Computed values

compound; space group; theory; result
Sr2CaI6; C2/m; HSE06+D3; volume of the unit cell (Z = 2) 826.9 Å³
Sn4SSeTe2; Cmmm; r2SCAN; "volume of the unit cell 469.7 Å³; number of formula units Z 2"
zinc-blende InP; F-43m; PBE; "volume of the unit cell 211.8 Å³; number of formula units Z 4; volume per atom 26.48 Å³"
RuLu; Pm-3m; LDA; volume of the unit cell (2 atoms) 34.30 Å³
MgPbPAs; I212121; PBEsol; volume of the unit cell (Z = 4) 440.5 Å³
Mg5Cd3S8; P3m1; PET-MAD-S 1.6 (machine-learned potential); "volume of the unit cell 379.0 Å³; number of formula units Z 1"
cubic perovskite GeTiO3; -; optB86b-vdW; "volume of the unit cell 57.76 Å³; number of formula units Z 1"
In3Sc5C4S4; Cm; PBEsol; volume of the unit cell (32 atoms) 495.7 Å³